Simulation summary

compound & space group & system & method & result \\
\hline
Fe6GaB2 & Immm & - & r2SCAN & G-modulus 85 GPa \\
CaCuSi & P6_3/mmc, no. 194 & - & r2SCAN & stiffness matrix element C11 132 GPa; stiffness matrix element C12 62.6 GPa; stiffness matrix element C13 49.0 GPa; stiffness matrix element C33 71.8 GPa; stiffness matrix element C44 38.2 GPa \\
TlCdBr3 & Pnma, no. 62 & - & r2SCAN+rVV10 & G-modulus 11.3 GPa; Young modulus 29.9 GPa; negative ratio of transverse to axial strain 0.32; mass density 6.28 g/cc; bulk modulus 27.0 GPa; Ranganathan–Ostoja-Starzewski anisotropy index 0.52 \\
Sn3Ge13 & Cm, no. 8 & neutral Vac_Sn (site 1 of 3), supercell size: 48 atoms & HSE06 & density of electronic states g(E) within roughly 0.4 eV on either side of the Fermi level 0.123 states/eV per atom \\
Ca2MgCu4Ga3 & C222, no. 21 & Li_Cu (site 2 of 3), substitution level 1/12 & PBEsol & ΔE_sub 0.10 eV \\
RhPt8 & I4/mmm, no. 139 & - & r2SCAN & Rh 4d orbital occupancy per atom 8.1; band center ε_4d − EF of occupied Rh states -2.81 eV; Pt 5d orbital occupancy per atom 8.9; band center ε_5d − EF of occupied Pt states -3.48 eV \\
monoclinic ZrO2 & P2_1/c, no. 14 & interstitial Ag (Ag_i) diffusion, +1 charge state & r2SCAN & 3D migration barrier 2.33 eV \\
CsRb2AcF6 & C2/m & - & r2SCAN & shortest Ac–F distance 2.41 angstrom; shortest Rb–F distance 2.75 angstrom; shortest Cs–F distance 2.91 angstrom \\
GaAsO4 & I-4, no. 82 & - & r2SCAN & ΔE(VB1–VB2) 0.00 eV \\
SrCu5As3 & Cmcm, no. 63 & - & r2SCAN & average Bader charge of Sr 1.44 e; average Bader charge of Cu 0.18 e; average Bader charge of As -0.77 e \\
LaFeC & P4_2/mmc, no. 131 & - & r2SCAN & net magnetization 0.00 Bohr magnetons per atom \\
HgZnSTe & P3m1, no. 156 & - & B1WC & calculated largest eigenvalue gap in the neighborhood of the Fermi level 0.469 eV; calculated energy gap between occupied and unoccupied states 0.469 eV \\
CaMg2Sn2 & P4/nmm, no. 129 & - & r2SCAN & intensity reflection coefficient at 450 nm 61 %; intensity reflection coefficient at 550 nm 52 %; intensity reflection coefficient at 633 nm 46 %; intensity reflection coefficient at 650 nm 46 % \\
CuAu-ordered Ga2SbAs & - & Si_Ga & r2SCAN+rVV10 with HSE06 band edges & E(0/+) - E_VBM 0.66 eV; E_CBM - E(0/+) 0.00 eV \\
Y2Rh5AgB2 & P4/mbm, no. 127 & - & r2SCAN & volume 14.6 Å3/atom \\
Mg6SeS5 & C2/m, no. 12 & (131) slab, terminated by Mg6SeS5 over Mg6SeS5, from the bulk band edges & HSE06 & E_vac − E_VBM 5.78 eV \\